GGA-PBEsol gives AlO4Ti2 in Fd-3m, no. 227 a volume of the unit cell of 563.9 Å³ and a number of formula units Z of 8.
GGA-PBE predicts that K2NbO6Sb in Fm-3m, no. 225 has a volume of the unit cell (40 atoms) of 519.6 Å³ and a volume per atom of 12.99 Å³.
MACE-MPA-0 (machine-learned potential) gives CoCr2O4 in Fd-3m a volume of the unit cell (Z = 8) of 600.7 Å³ and a volume per atom of 10.73 Å³.
HSE06 gives Sr3PtHf2O9 in P21/c a volume of the unit cell of 787.8 Å³ and a number of formula units Z of 4.